Calculated properties

Li3Sc3HfS8 (space group R-3m) was studied in r2SCAN shifted to the HSE06 gap, where its refractive index at long wavelengths equals 2.50, its electronic permittivity equals 6.26, its refractive index at 589 nm equals 2.70, its birefringence at long wavelengths equals 0.204, its birefringence at 589 nm equals 0.286 and its onset of direct absorption at 1 per μm equals 3.25 eV.